K4Ni(N3)6·2H2O [P-1] / DFT-r2SCAN / average Bader charge of K 0.88 e / average Bader charge of Ni 1.23 e / average Bader charge of O -1.24 e / average Bader charge of N -0.26 e / average Bader charge of H 0.61 e
CaPd3Sn2 [C2/m] / DFT-r2SCAN / average Bader charge of Ca 1.42 e / average Bader charge of Pd -0.64 e / average Bader charge of Sn 0.25 e
FrBrF4 [Immm] / DFT-r2SCAN / average Bader charge of Fr 0.97 e / average Bader charge of Br 1.51 e / average Bader charge of F -0.62 e
ZnCoO3 [P-1] / r2SCAN+U / average Bader charge of Zn 1.40 e / average Bader charge of Co 1.68 e / average Bader charge of O -1.03 e
Ti6GeN [R-3m] / DFT-r2SCAN / average Bader charge of Ti 0.64 e / average Bader charge of Ge -1.77 e / average Bader charge of N -2.08 e
La2PtSi2 (lanthanum platinum silicide) [C2/m] / DFT-r2SCAN / average Bader charge of La 1.49 e / average Bader charge of Pt -1.64 e / average Bader charge of Si -0.66 e
Ba-Zn-Sn compound BaZn2Sn2 [P4/nmm] / DFT-r2SCAN / average Bader charge of Ba 1.25 e / average Bader charge of Zn -0.09 e / average Bader charge of Sn -0.54 e
TiSn7O16 (titanium tin oxide) [Immm] / DFT-r2SCAN / average Bader charge of Ti 2.41 e / average Bader charge of Sn 2.62 e / average Bader charge of O -1.30 e
Mo3Ni2N [P4132] / DFT-r2SCAN / average Bader charge of Mo 0.79 e / average Bader charge of Ni -0.43 e / average Bader charge of N -1.53 e
Sc-Co-Ga compound ScCoGa3 [Pm-3m] / DFT-r2SCAN / average Bader charge of Sc 1.46 e / average Bader charge of Co -0.53 e / average Bader charge of Ga -0.31 e
RbAgBe2F6 [C2/c] / DFT-r2SCAN / average Bader charge of Rb 0.91 e / average Bader charge of Ag 0.81 e / average Bader charge of Be 1.78 e / average Bader charge of F -0.88 e
RbNa2NpI6 (rubidium sodium neptunium iodide) [R3] / r2SCAN+U / average Bader charge of Rb 0.84 e / average Bader charge of Na 0.88 e / average Bader charge of Np 1.87 e / average Bader charge of I -0.74 e
CH2N4 [P1] / r2SCAN+rVV10 / average Bader charge of C 1.09 e / average Bader charge of H 0.39 e / average Bader charge of N -0.47 e
Pd-Pt-Cu compound Pd5PtCu6 [Cmmm] / DFT-r2SCAN / average Bader charge of Pd -0.24 e / average Bader charge of Pt -0.54 e / average Bader charge of Cu 0.29 e
Mn-Rh-Pt compound Mn2RhPt9 [P4/mmm] / DFT-r2SCAN / average Bader charge of Mn 1.13 e / average Bader charge of Rh 0.31 e / average Bader charge of Pt -0.29 e
Fe-Ni-Pd compound Fe3Ni2Pd3 [Pmmm] / DFT-r2SCAN / average Bader charge of Fe 0.56 e / average Bader charge of Ni -0.03 e / average Bader charge of Pd -0.54 e
NbMnB2 [Pnma] / DFT-r2SCAN / average Bader charge of Nb 1.41 e / average Bader charge of Mn 0.33 e / average Bader charge of B -0.87 e
Ta3Rh [Pm-3n] / DFT-r2SCAN / average Bader charge of Ta 0.61 e / average Bader charge of Rh -1.83 e
Rb2Pd(NO2)2Cl2 [Cmce] / DFT-r2SCAN / average Bader charge of Rb 0.90 e / average Bader charge of Pd 0.75 e / average Bader charge of N 0.49 e / average Bader charge of Cl -0.61 e / average Bader charge of O -0.58 e
EuHo2S4 [Pnma] / DFT-r2SCAN / average Bader charge of Eu 1.54 e / average Bader charge of Ho 1.96 e / average Bader charge of S -1.37 e
Tl3ZnBr5 (thallium zinc bromide) [I4/mcm] / r2SCAN+rVV10 / average Bader charge of Tl 0.70 e / average Bader charge of Zn 1.01 e / average Bader charge of Br -0.62 e
K2SnCl4·H2O [Pnma] / DFT-r2SCAN / average Bader charge of K 0.87 e / average Bader charge of Sn 1.29 e / average Bader charge of O -1.24 e / average Bader charge of H 0.60 e / average Bader charge of Cl -0.75 e
DyHoO2Te [P21/m] / DFT-r2SCAN / average Bader charge of Dy 2.08 e / average Bader charge of Ho 2.08 e / average Bader charge of O -1.41 e / average Bader charge of Te -1.33 e
Ta-Ni-Cu compound TaNi15Cu4 [P4/mmm] / DFT-r2SCAN / average Bader charge of Ta 1.37 e / average Bader charge of Ni -0.10 e / average Bader charge of Cu 0.04 e
Ag2Cu3Cl8 (silver copper chloride) [C2/m] / r2SCAN+U / average Bader charge of Ag 0.65 e / average Bader charge of Cu 1.01 e / average Bader charge of Cl -0.54 e
Ba2ErInS5 [Cmc21] / r2SCAN+rVV10 / average Bader charge of Ba 1.49 e / average Bader charge of Er 1.95 e / average Bader charge of In 1.30 e / average Bader charge of S -1.25 e
Fe5CoSi2 (iron cobalt silicide) [P-4m2] / DFT-r2SCAN / average Bader charge of Fe 0.09 e / average Bader charge of Co -0.32 e / average Bader charge of Si -0.05 e
NaSn(AsO4)(CO3) [P21] / DFT-r2SCAN / average Bader charge of Na 0.92 e / average Bader charge of Sn 2.65 e / average Bader charge of C 2.30 e / average Bader charge of As 2.90 e / average Bader charge of O -1.25 e
Sc2Rh3Si (scandium rhodium silicide) [P63/mmc] / DFT-r2SCAN / average Bader charge of Sc 1.57 e / average Bader charge of Rh -1.19 e / average Bader charge of Si 0.44 e
Ag9AlS6 [P1] / DFT-r2SCAN / average Bader charge of Ag 0.38 e / average Bader charge of Al 2.34 e / average Bader charge of S -0.97 e
SrAu4Al8Si (strontium gold aluminum silicide) [I4/mmm] / DFT-r2SCAN / average Bader charge of Sr 1.38 e / average Bader charge of Au -3.45 e / average Bader charge of Al 1.80 e / average Bader charge of Si -1.96 e
Nb-Ru-Zn compound Nb4Ru5Zn [P4/mmm] / DFT-r2SCAN / average Bader charge of Nb 1.20 e / average Bader charge of Ru -1.01 e / average Bader charge of Zn 0.23 e